First-principles data

crystal & space group & case & theory & result \\
\hline
Ra2SrF6 & Immm & - & PBEsol, harmonic & edge ratio ν$_{high}$/ν$_{low}$ of the lowest-frequency vibrational band gap calculated with PBEsol (1 if no gap opens) 1.11; zero-point vibrational energy calculated with PBEsol 32.7 meV per atom; vibrational entropy at 298 K (PBEsol) 297.0 J/(mol K) \\
cubic perovskite CsCaF3 & Pm-3m & - & PBEsol, harmonic & edge ratio ν$_{high}$/ν$_{low}$ of the lowest-frequency vibrational band gap calculated with PBEsol (1 if no gap opens) 1.09; zero-point vibrational energy calculated with PBEsol 34.4 meV per atom; vibrational entropy at 298 K (PBEsol) 170.5 J/(mol K); ω$_{tilt}$ of the octahedra (PBEsol, negative if imaginary) 69 1/cm \\
Li$_2$CaRu$_3$P$_3$ & #129 & element: Ru & PBEsol, harmonic & edge ratio ν$_{high}$/ν$_{low}$ of the lowest-frequency vibrational band gap calculated with PBEsol (1 if no gap opens) 1.15; zero-point vibrational energy calculated with PBEsol 46.9 meV per atom; vibrational entropy at 298 K (PBEsol) 221.4 J/(mol K); harmonic lattice specific heat at 298 K computed with the PBEsol functional 196.2 J/(mol K); average Ru vibrational frequency (PBEsol) 195 1/cm; DFT-PBEsol per-axis ⟨u²⟩^(1/2) of Ru at T = 298 K 0.089 Å \\
CaZrN$_2$ & #166 & - & PBEsol, harmonic & edge ratio ν$_{high}$/ν$_{low}$ of the lowest-frequency vibrational band gap calculated with PBEsol (1 if no gap opens) 1; zero-point vibrational energy calculated with PBEsol 62.0 meV per atom; vibrational entropy at 298 K (PBEsol) 74.0 J/(mol K) \\